We ran r²SCAN on magnesium germanium nitride (Cm) (at T = 600 K) and found that its Λ_median of heat-carrying phonons is 56 nm, its median speed of heat-carrying phonons is 4.4 km s⁻¹ and its median lifetime of heat-carrying phonons is 13 ps.